First-principles data

crystal  symmetry  theory  remark  result
Mg (0001)/ML PtS2 contact  -  r2SCAN+rVV10  the sheet didn't stay whole  unrelaxed work of separation 1.32 J/m²; spacing 2.10 Å; work function of the contact 3.74 eV
VAu  P4/nmm, tetragonal  DFT-PBEsol  -  density of states within about 0.2 eV of the Fermi level 1.164 states/eV per atom; mean Fermi velocity 2.368 10⁵ m/s; spin polarisation near the Fermi level 10.10 %; largest spin moment on one atom 0.345 μB